DFT results

CuGd3O6 (space group P-1) by r2SCANh => Eg (r2SCANh) 1.77 eV, r²SCANh direct–fundamental gap difference 0.34 eV
V4CsS8 (space group C2) by r2SCANh => Eg (r2SCANh) 0.94 eV, r²SCANh direct–fundamental gap difference 0.00 eV